Simulation summary

a learned potential, harmonic, at constant volume, on a structure that the potential relaxed and DFT didn't predicts that Ta3Ru4SnAs2 (P3m1) (element: Sn) has a constant-volume heat capacity C_V at 298 K (MLIP, harmonic approximation) of 236 J/(mol K).
a learned potential, harmonic, at constant volume, on a structure that the potential relaxed and DFT didn't gives Mg3In2N4 (P-3m1) a constant-volume heat capacity C_V at 298 K (MLIP, harmonic approximation) of 172.8 J/(mol K).
a learned potential, harmonic, at constant volume, on a structure that the potential relaxed and DFT didn't gives KMnVO₄ (I2₁2₁2₁, #24) a constant-volume heat capacity C_V at 298 K (MLIP, harmonic approximation) of 135.1 J/(mol K).
a learned potential, harmonic, at constant volume, on a structure that the potential relaxed and DFT didn't gives SrMg₄Sn₄ (P4/mmm, #123) (element: Sr) a constant-volume heat capacity C_V at 298 K (MLIP, harmonic approximation) of 216.0 J/(mol K).
a learned potential, harmonic, at constant volume, on a structure that the potential relaxed and DFT didn't gives CaGeP₂S₆ (P2₁, #4) a constant-volume heat capacity C_V at 298 K (MLIP, harmonic approximation) of 213 J/(mol K).
PET-OMat, harmonic, at constant volume, on a structure that the potential relaxed and DFT didn't predicts that PbCoTe₂O₆ (P2₁, #4) has a constant-volume heat capacity C_V at 298 K (MLIP, harmonic approximation) of 207 J/(mol K).
a learned potential, harmonic, at constant volume, on a structure that the potential relaxed and DFT didn't gives SrCa₂Hg (Cmcm, #63) a constant-volume heat capacity C_V at 298 K (MLIP, harmonic approximation) of 97.6 J/(mol K).
a learned potential, harmonic, at constant volume, on a structure that the potential relaxed and DFT didn't predicts that La₃BS₆ (Cmc2₁, #36) has a constant-volume heat capacity C_V at 298 K (MLIP, harmonic approximation) of 219 J/(mol K).
a learned potential, harmonic, at constant volume, on a structure that the potential relaxed and DFT didn't predicts that TiMn2 (R-3m) has a constant-volume heat capacity C_V at 298 K (MLIP, harmonic approximation) of 68.4 J/(mol K).
PET-MAD, harmonic, at constant volume, on a structure that the potential relaxed and DFT didn't predicts that AcCdInO4 (Pnma) has a constant-volume heat capacity C_V at 298 K (MLIP, harmonic approximation) of 148.4 J/(mol K).
a learned potential, harmonic, at constant volume, on a structure that the potential relaxed and DFT didn't gives ZrTa₄H₅ (P2/m, #10) (element: H) a constant-volume heat capacity C_V at 298 K (MLIP, harmonic approximation) of 128 J/(mol K).
a learned potential, harmonic, at constant volume, on a structure that the potential relaxed and DFT didn't gives Ca₂MgWO₆ (calcium magnesium tungstate) (R3, #146) a constant-volume heat capacity C_V at 298 K (MLIP, harmonic approximation) of 191 J/(mol K).